| formula | symmetry | theory | result |
|---|---|---|---|
| Ta5NbSi4 | P4/m | PET-OMAD-S (machine-learned potential) | cell volume (10 atoms) 154.7 Å³; volume per atom 15.47 Å³ |
| Li2H2SeO5 | #4 | DFT-PBEsol | cell volume 224.7 Å³; number of atoms in the cell 20; volume per atom 11.24 Å³ |
| Zn3P2S8 | #118 | optB86b-vdW | cell volume V (Z = 2) 548.9 Å³ |
| IrCuBa2N2 | #47 | DFT-r2SCAN | conventional cell volume 120.8 Å³; number of formula units Z 1 |
| GePb5C2 | #160 | optPBE-vdW | unit cell volume (hexagonal axes, 24 atoms) 640.6 Å³ |
| Y2AsTe | R-3m | DFT-r2SCAN | volume of the conventional unit cell (hexagonal axes, Z = 3) 323.7 Å³ |
| Sc2O3 | Pna21 | r²SCAN+rVV10 | unit-cell volume (40 atoms) 489.1 Å³ |
| In2CoSi2 | #12 | DFT-r2SCAN | cell volume (Z = 4) 347.0 Å³ |
| RhBr3 | C2/m | r²SCAN+rVV10 | unit cell volume (Z = 4) 413.6 Å³ |
| SrAl2Te4 | I422 | DFT-r2SCAN | unit-cell volume 474.0 Å³; number of formula units Z 2 |
| Ba2ZnZrTe5 | Cmc21 | r²SCAN+rVV10 | unit cell volume 1219 Å³; number of formula units Z 4 |
| NaGe3P3 | #26 | DFT-HSE06 | unit cell volume 320.9 Å³; number of atoms in the cell 14 |
| HgCd5Se6 | #156 | Stillinger-Weber (force field) | unit cell volume 333.1 Å³; number of atoms in the cell 12; volume per atom 27.76 Å³ |
| Nb8V | I4/mmm | DFT-r2SCAN | unit-cell volume (18 atoms) 317.5 Å³ |
| CdMgGe2P4 | #82 | DFT-PBEsol | cell volume 352.4 Å³; number of formula units Z 2 |
| Ga7AgAc2 | #115 | DFT-r2SCAN | volume of the conventional unit cell 215.4 Å³; number of formula units Z 1 |
| HoMo2Ni10 | Immm | DFT-PBE | unit cell volume 328.9 Å³; number of atoms in the cell 26 |
| antiperovskite InTi3C | - | AM05 | unit-cell volume (Z = 1) 74.00 Å³ |
| CsTeSe3 | P21/c | r²SCAN+rVV10 | unit cell volume (Z = 4) 671.6 Å³ |
| ZnAu5La | #119 | PET-OMat-S (machine-learned potential) | conventional cell volume 280.4 Å³; number of atoms in the cell 14 |
| Ni7Sb | #225 | DFT-PBEsol | cell volume (32 atoms) 365.8 Å³ |
| NbC | #194 | DFT-PBE | unit cell volume (Z = 2) 44.95 Å³ |
| CoGe | #221 | DFT-PBEsol | volume of the conventional unit cell 24.06 Å³; number of formula units Z 1 |
| TiZrHf2S8 | #6 | PET-OMAD-S+D3(BJ) (machine-learned potential) | cell volume V 236.6 Å³; number of formula units Z 1 |
| AlZn2Ag3 | #65 | DFT-r2SCAN | cell volume V (24 atoms) 375.8 Å³ |
| AgNa2AsS4 | #82 | DFT-HSE06 | conventional cell volume 376.1 Å³; number of formula units Z 2 |
| chalcopyrite AgInSe2 | I-42d | DFT-HSE06 | unit cell volume (16 atoms) 451.8 Å³ |
| VTaC2 | #187 | MACE-MPA-0 (machine-learned potential) | conventional cell volume 48.54 Å³; number of atoms in the cell 4; volume per atom 12.14 Å³ |
| Al2GaAs2Sb | #156 | sX-LDA | cell volume V (Z = 1) 143.4 Å³; volume per atom 23.89 Å³ |
| TiBa2O4 | #62 | DFT-r2SCAN | volume of the conventional unit cell (28 atoms) 430.1 Å³; volume per atom 15.36 Å³ |
| CaZn2As2 | P-3m1 | MACE-MPA-0 (machine-learned potential) | unit cell volume 107.9 Å³; number of atoms in the cell 5; volume per atom 21.59 Å³ |
| Ga4ZnPt2 | #166 | DFT-r2SCAN | unit cell volume (hexagonal axes, 21 atoms) 373.0 Å³ |